First-principles data

ZrTi₅O₆ (P6̄) by PBE => unit cell volume 131.7 Å³, number of atoms in the cell 12
LiBa₂Fe₂N₃ (C2/c) by r2SCAN => unit cell volume (32 atoms) 549.8 Å³, volume per atom 17.18 Å³